Calculated properties

According to DFT-HSE06, the random-alloy phase of CuGa(S1−xSex)2 (x = 0.25) in I-42d has a calculated band gap of 1.9 eV. Experimentally, undoped CuGaS1.5Se0.5 (alloy, I-42d) has an optical gap of 2.14 eV (temperature not clearly stated, probably 77 K, absorption).
According to DFT-r2SCAN, monoclinic SrY5S6 in C2/m has a states at the Fermi level per eV per atom of its element (Sr 4d) of 0.31, a states at the Fermi level per eV per atom of its element (Y 4d) of 0.74 and a states at the Fermi level per eV per atom of its element (S 3p) of 0.067.
At the r²SCAN+rVV10 level, cubic SrLa2Se4 in Fd-3m shows a field gradient's asymmetry (Se) of 0.00.
According to DFT-r2SCAN, stillwellite-type LaSiBO5 in P31 (at 600 kelvin) has a lattice thermal conductivity (a) of 1.8 W/(m K), a lattice thermal conductivity (b) of 1.8 W/(m K) and a lattice thermal conductivity (c) of 3.5 W/(m K).
At the r²SCAN+D3(BJ) level, Cu2Ga4As2Se3S in C2 shows a mean electron effective mass of 0.07 electron masses.
According to DFT-r2SCAN, orthorhombic BaRh2Al3 in Cmcm has a width of hyperbolic range of 0.00 eV and a mean interband ε2 from 800 to 2500 nm of 37.
According to DFT-r2SCAN, MgPdCu4 in F-43m has a wavelength (dip in reflectance) of 400 nm and a reflectance (dip in reflectance) of 58 %.
At the r²SCAN+U level, orthorhombic dysprosium orthoferrite shows a field gradient Vzz (Fe) of 1.51 ×10²¹ V/m² and a field gradient's asymmetry (Fe) of 0.68.
At the DFT-r2SCAN level, monoclinic Mg2ZrTaN4 in P2/m shows an elastic constant (C46) of -16.0 GPa.
At the DFT-r2SCAN level, a monoclinic CaPb2UO6(111) slab in P21/c (remark: perhaps lowered by a distortion) shows a surface energy of 0.6 J/m².
At the DFT-r2SCAN level, rhombohedral ordered Mg0.5Hg0.5S in R3m (at 300 kelvin) shows a median speed (heat carriers along the best direction) of 2.4 km/s and a median lifetime (heat carriers along the best direction) of 4.0 ps.
According to r²SCAN+rVV10, rhombohedral AgBiP2Se6 in R-3 has a hole mass (in the ab plane) of 2.6 m_e and a hole mass (along c) of 1.3 m_e.